Calculated properties

We ran r²SCAN on tetragonal Ni₂AgIn₂ (P4/mbm, #127) and found that its energy above hull is 105 meV/atom, its cohesive energy is 3.47 eV/atom, its states at Fermi level is 0.44 per eV per atom, its unenhanced Sommerfeld coefficient is 5.20 mJ/(mol K²) and its density is 9.46 g/cm³.
When orthorhombic NaBeN (Cmce, #64) is calculated with r²SCAN, harmonic, the ratio of the lowest phonon gap's upper edge to its lower (1 if there is no gap) by r2SCAN is 1.02, the zero-point energy by r2SCAN is 85.7 meV per atom and the vibrational entropy at 298 K by r2SCAN is 48.3 J/(mol K).
When Hf2AgC (Cmcm) is calculated with r²SCAN, the energy above hull is 30 meV/atom, the cohesive energy is 6.39 eV/atom, the states at Fermi level is 0.49 per eV per atom, the unenhanced Sommerfeld coefficient is 4.60 mJ/(mol K²), the density is 12.22 g/cm³ and the formation energy with spin-orbit coupling is -0.587 eV/atom.
When EuYTl2 (P4/mmm) is calculated with r²SCAN, the energy above hull is 5 meV/atom, the cohesive energy is 3.12 eV/atom, the states at Fermi level is 0.62 per eV per atom, the unenhanced Sommerfeld coefficient is 5.80 mJ/(mol K²), the density is 9.31 g/cm³ and the formation energy with spin-orbit coupling is -0.562 eV/atom.
We ran r²SCAN+U on Ra2NiPaO6 (Fm-3m) and found that its energy above hull is 7 meV/atom, its states at Fermi level is 0.19 per eV per atom, its unenhanced Sommerfeld coefficient is 4.5 mJ/(mol K²), its density is 9.22 g/cm³ and its formation energy with spin-orbit coupling is -2.897 eV/atom.
When tetragonal Ba₆Au₃N₂ (I4/mmm, #139) is calculated with r²SCAN, the energy above hull is 87 meV/atom, the cohesive energy is 3.55 eV/atom, the states at Fermi level is 0.58 per eV per atom, the unenhanced Sommerfeld coefficient is 15.1 mJ/(mol K²), the density is 6.47 g/cm³ and the formation energy with spin-orbit coupling is -0.620 eV/atom.
When tetragonal CrPt₉Sn₂ (P4/mmm, #123) is calculated with r²SCAN, the energy above hull is 22 meV/atom, the cohesive energy is 5.45 eV/atom, the states at Fermi level is 0.94 per eV per atom, the unenhanced Sommerfeld coefficient is 26.4 mJ/(mol K²), the density is 17.89 g/cm³ and the formation energy with spin-orbit coupling is -0.322 eV/atom.
When monoclinic CoPt₇Ge₂ (Cm, #8) is calculated with PBEsol+DMFT, the electronic heat capacity coefficient γ is 67.42 mJ/(mol K²).
We ran r²SCAN on tetragonal NbZnGa (P4/nmm, #129) and found that its energy above hull is 89 meV/atom, its cohesive energy is 3.84 eV/atom, its states at Fermi level is 0.17 per eV per atom, its unenhanced Sommerfeld coefficient is 1.17 mJ/(mol K²) and its density is 8.13 g/cm³.
When tetragonal Ti₂NbCo (P4/mmm, #123) is calculated with r²SCAN, the energy above hull is 45 meV/atom, the cohesive energy is 5.29 eV/atom, the states at Fermi level is 0.75 per eV per atom, the unenhanced Sommerfeld coefficient is 7.12 mJ/(mol K²) and the density is 6.63 g/cm³.
When orthorhombic Ca₂Rh₃Sn₅ (Cmc2₁, #36) is calculated with r²SCAN, the energy above hull is 45 meV/atom, the cohesive energy is 4.30 eV/atom, the states at Fermi level is 0.54 per eV per atom, the unenhanced Sommerfeld coefficient is 12.7 mJ/(mol K²), the density is 7.68 g/cm³ and the formation energy with spin-orbit coupling is -0.618 eV/atom.
When tetragonal Y₂SnGe₂ (P4/mbm, #127) is calculated with r²SCAN, the energy above hull is 27 meV/atom, the cohesive energy is 4.63 eV/atom, the states at Fermi level is 0.38 per eV per atom, the unenhanced Sommerfeld coefficient is 4.50 mJ/(mol K²), the density is 6.31 g/cm³ and the formation energy with spin-orbit coupling is -0.773 eV/atom.